Computed values

Formula	Symmetry	Method	Result
cubic perovskite potassium cadmium fluoride	-	r²SCAN	unit cell volume 84.36 Å³; number of atoms in the cell 5; volume per atom 16.87 Å³
ScZr2Fe	Pnma	r²SCAN	volume of the conventional unit cell (16 atoms) 321.6 Å³
K₃TaTe₄	P4̄2₁c, #114	PBE	volume of the unit cell (16 atoms) 655.8 Å³; volume per atom 40.99 Å³
YNi2B2C	I4/mmm	r²SCANh	cell volume 127.8 Å³; number of formula units Z 2
YAG (Y3Al5O12)	Ia-3d	MS2	unit-cell volume 1726 Å³; number of atoms in the cell 160
Ca₃BeN₂O	P4/mmm, #123	MACE-MPA-0 (machine-learned potential)	volume of the unit cell 101.9 Å³; number of formula units Z 1
In3P2As	P3m1	GFN1-xTB (tight binding)	conventional cell volume (Z = 1) 162.2 Å³
Mo₂IrAl₉	P312, #149	PBEsol	unit cell volume (Z = 1) 178.7 Å³
Ti₂TaFe	P4/mmm, #123	r²SCAN+rVV10	volume of the unit cell 60.05 Å³; number of formula units Z 1; volume per atom 15.01 Å³
KNaAsH	P3m1, #156	HSE06	unit cell volume 99.67 Å³; number of atoms in the cell 4
Fe₁₄CoNi	I4/mmm, #139	MEAM (force field)	cell volume 374.1 Å³; number of atoms in the cell 32; volume per atom 11.69 Å³
Ti₂Pd₃Pt₃	P6₃/mmc, #194	r²SCAN	unit cell volume (16 atoms) 238.4 Å³
SrPdF₄	I4/mcm, #140	r²SCAN	cell volume V 362.6 Å³; number of atoms in the cell 24
Al₅P₂As₂Sb	R3m, #160	vdW-DF3-opt2	unit cell volume (hexagonal axes, 30 atoms) 699.3 Å³
MnFeAl₂	P4/mmm, #123	MACE-MPA-0 (machine-learned potential)	unit-cell volume (4 atoms) 49.77 Å³
Ti₃SnC	Pm3̄m, #221	r²SCAN	unit-cell volume (5 atoms) 75.92 Å³